{"compound": "rock-salt lithium chloride", "method": "PBE", "polycrystalline P-wave velocity [km/s]": 5.349, "isotropic aggregate VS [km/s]": 3.144, "Debye temperature from elastic constants [K]": 403.0, "experimental value": "longitudinal speed of sound 5.17 km/s (rock salt, 300 K, Hill average of measured single-crystal constants, ultrasonic pulse), transverse speed of sound 3.052 km/s (rock salt, 295 K, Hill average of measured single-crystal constants, ultrasonic pulse), Debye temperature 420 K"}
{"compound": "Pt3Rh", "space_group": "No. 221", "method": "PBEsol", "polycrystalline P-wave velocity [km/s]": 4.646, "isotropic aggregate VS [km/s]": 2.236, "Debye temperature from elastic constants [K]": 305.9}